| formula | space group | theory | conventional cell volume [Å³] | number of formula units Z |
|---|---|---|---|---|
| YPtSi | P-6m2 | DFT (r2SCAN) | 59.82 | 1 |